Formula & Symmetry & System & Functional & Remark & Result \\
\hline
trigonal Gd$_{2}$GeI$_{2}$ & P$\bar{3}$m1 & at 300 K & r2SCAN+rVV10 & - & median speed (heat carriers along the worst direction) 0.96 km/s; median lifetime (heat carriers along the worst direction) 75 ps \\
tetragonal Al$_{3}$Os & P4$_{2}$/mnm & (110) surface plane & DFT-r2SCAN & may be polar & surface energy 2.02 J/m² \\
Pt2RhCo4Ni & P4/mmm & - & rVV10 & - & magnetic moment 1.19 μB per atom \\
tetragonal Pt$_{9}$Mg$_{2}$Sc & P4/mmm & - & DFT-r2SCAN & - & states at Fermi level with spin-orbit coupling 0.80 per eV per atom; cohesive energy with spin-orbit coupling 5.24 eV/atom \\